* Cr2HfS4 (C2/m), at 600 K: r2SCAN cubic forces at classical thermal displacements percent of harmonic 28, four phonon percent of heat carrying phonons scattering 9, tunnelling percent of conductivity 13
* AuAsO4 (#15), temp. 600 K: r2SCAN cubic forces at classical thermal displacements percent of harmonic 21, four phonon percent of heat carrying phonons scattering 37, tunnelling percent of conductivity 11